Computed values

Within HSE06 on a learned potential's paths, vacancy-mediated Sr self-diffusion in Sr3IrO6 (R-3) (ion charge: 2, path: the easiest) is found to have a migration barrier of 1.16 eV. Migration of the In interstitial in polar orthorhombic HfO2 (charge state +1) was studied in RPA+ on r²SCAN's orbitals (remark: this method missed its lab check), where its migration barrier (along [0 0 1]) equals 1.39 eV. Vacancy-mediated Ba self-diffusion in Ba4HfO6 (R-3c) (ion charge: 2, path: the easiest) was studied in HSE06 on a learned potential's paths, where its migration barrier equals 1.77 eV. Vacancy-mediated Zn self-diffusion in ZnIn2SnO6 (R3) (ion charge: 2, path: the easiest) was studied in HSE06 on a learned potential's paths, where its migration barrier equals 3.36 eV. When Ni (Fm-3m) is measured, the activation energy of diffusion is 271 kJ/mol (for Si, dilute). Si migration by the vacancy mechanism in Ni (Fm-3m) (fcc, on Ni's site, paired with a vacancy of Ni) was studied in DFT-r2SCAN, where its migration barrier (in all three dimensions) equals 1.09 eV, its top of the highest hop in which the guest moves equals 0.89 eV, its activation energy of diffusion equals 2.49 eV, its vacancy formation energy equals 1.52 eV and its solute-vacancy binding energy (positive if they attract) equals 0.12 eV. Within RPA+ on r²SCAN's orbitals, migration of the Si interstitial in GaN (charge state +4) (remark: In r2SCAN another form that isn't compact lies up to 0.1 eV below the one that the barrier counts from; this method missed its lab check) is found to have a migration barrier (within the (0 0 1) plane) of 2.02 eV. Migration of the Fe interstitial in bulk 2H-MoS2 (P6_3/mmc) (charge state +1, unpaired electrons: 3) was studied in DFT-r2SCAN, where its migration barrier (within the (0 0 1) plane) equals 0.46 eV. Within RPA+ on HSE06's orbitals, migration of the Zn interstitial in GaP (charge state 0) (remark: The program warned of gap_may_close) is found to have a migration barrier (in all three dimensions) of 1.12 eV. O migration by the vacancy mechanism in Ruddlesden-Popper Ba2SnO4 (I4/mmm) (charge: -2, path: the easiest) was studied in r²SCAN on a learned potential's paths, where its migration barrier equals 0.59 eV. Sn migration by the interstitial mechanism in LiTaO3 (R3c) (rhombohedral, charge +2) was studied in DFT-HSE06, where its migration barrier (in all three dimensions) equals 3.85 eV. Within DFT-r2SCAN, P migration by the interstitial mechanism in MgO (rock-salt, charge +3) (remark: this method missed its lab check) is found to have a migration barrier (in all three dimensions) of 1.87 eV. F migration by the interstitial mechanism in BN (F-43m) (zinc-blende, charge -1) was studied in DFT-r2SCAN (remark: r2SCAN's barrier changed by -0.42 eV from the smaller supercell to the larger, so it may not be converged in the cell's size), where its migration barrier (in all three dimensions) equals 1.20 eV.